Calculated properties

Formula, Space group, Method, Result
monoclinic BaCe4S8 (barium cerium sulfide), "C2/m, no. 12", r²SCAN+rVV10, unit cell volume (Z = 2) 858.3 Å³
orthorhombic InLaBa2Se3S2, "Cmc21, no. 36", PBE, cell volume 1100 Å³; number of formula units Z 4
orthorhombic intermetallic Sc3Hf2ZrIr6, "Cmmm, no. 65", PBEsol, unit cell volume 401.5 Å³; number of atoms in the cell 24
tetragonal intermetallic Fe7Ga, "P4/mmm, no. 123", r2SCAN, unit cell volume 94.96 Å³; number of formula units Z 1; volume per atom 11.87 Å³
trigonal InGa3N4 (indium gallium nitride), "P3m1, no. 156", GFN1-xTB (tight binding), cell volume 111.4 Å³; number of formula units Z 1; volume per atom 13.92 Å³
orthorhombic HfSr4SiO8, "Cmmm, no. 65", r2SCAN, unit-cell volume 374.4 Å³; number of atoms in the cell 28
hexagonal SrSnP (strontium tin phosphide), "P-6m2, no. 187", PBE, volume of the unit cell 85.46 Å³; number of formula units Z 1
orthorhombic VB4 (vanadium boride), "Immm, no. 71", HISS, cell volume V (10 atoms) 76.28 Å³; volume per atom 7.628 Å³
CaNbO3, R-3c, PBEsol, unit-cell volume (hexagonal axes) 366.2 Å³; number of atoms in the cell 30
tetragonal CdHgTe2 (cadmium mercury telluride), "P-4m2, no. 115", PBE+D3(BJ), cell volume 140.9 Å³; number of formula units Z 1
orthorhombic MgGeAsP, "I212121, no. 24", r2SCAN, unit cell volume (Z = 4) 372.8 Å³
orthorhombic intermetallic SrAg2InAl, "Imm2, no. 44", r2SCAN, conventional cell volume 239.3 Å³; number of formula units Z 2
orthorhombic intermetallic YCu5Zn7, "Imm2, no. 44", r2SCAN, cell volume V (Z = 2) 365.6 Å³
orthorhombic intermetallic BaPdBi2, "Cmcm, no. 63", PET-OMat-S (machine-learned potential), volume of the unit cell 511.0 Å³; number of formula units Z 4
monoclinic Sr3Ga2As4 (strontium gallium arsenide), "C2/m, no. 12", r2SCAN, unit cell volume 493.6 Å³; number of atoms in the cell 18; volume per atom 27.42 Å³
rhombohedral Rh4PdSi2 (rhodium palladium silicide), "R-3m, no. 166", r2SCAN, unit-cell volume (hexagonal axes) 296.7 Å³; number of formula units Z 3
tetragonal Sr2RuCuO6 (strontium ruthenium copper oxide), "I4/m, no. 87", PBEsol, unit cell volume 237.8 Å³; number of atoms in the cell 20; volume per atom 11.89 Å³
orthorhombic Sn4SrSe2S3, "Imm2, no. 44", PBEsol, cell volume (Z = 2) 510.4 Å³
monoclinic NbPtS4 (niobium platinum sulfide), "P2/m, no. 10", PBE+D3(BJ), volume of the conventional unit cell (Z = 1) 112.8 Å³; volume per atom 18.80 Å³
fcc Zr, -, EAM (force field), conventional cell volume (4 atoms) 93.44 Å³; volume per atom 23.36 Å³
HfSTe, R3m, PBE+D3(BJ), "unit cell volume (hexagonal axes, Z = 3) 228.1 Å³"
tetragonal intermetallic Hf4MoPd3, "P4/mmm, no. 123", PBEsol, unit cell volume (Z = 1) 141.7 Å³
hexagonal NbAs2 (niobium arsenide), "P6422, no. 181", r2SCAN, volume of the conventional unit cell (9 atoms) 151.2 Å³
orthorhombic Cd3MgS3Se, "Pmmm, no. 47", PBEsol, unit cell volume 159.3 Å³; number of atoms in the cell 8
orthorhombic GaAgMg2Se2S2, "Fmm2, no. 42", LDA, unit cell volume 726.7 Å³; number of formula units Z 4
tetragonal intermetallic BaMg3La2, "P4/mmm, no. 123", LDA, volume of the conventional unit cell (6 atoms) 187.9 Å³
triclinic Cu3Nb2O8 (copper niobium oxide), "P-1, no. 2", r²SCAN+U, cell volume V (Z = 1) 149.8 Å³; volume per atom 11.52 Å³
Sc4Pd3AuAg4, Imm2, PBEsol, cell volume 416.5 Å³; number of formula units Z 2; volume per atom 17.35 Å³
monoclinic POF, "P21, no. 4", r²SCAN+D3(BJ), conventional cell volume (Z = 2) 90.60 Å³
rhombohedral intermetallic Ca3RhBi3, "R3c, no. 161", r2SCAN, "conventional cell volume (hexagonal axes, 42 atoms) 1187 Å³; volume per atom 28.26 Å³"
trigonal In2PSb, "P3m1, no. 156", PBEsol, volume of the conventional unit cell 119.0 Å³; number of formula units Z 1
orthorhombic Ga2S3 (gallium sulfide), "Cmc21, no. 36", HSE06+D3(BJ), cell volume 385.5 Å³; number of atoms in the cell 20; volume per atom 19.28 Å³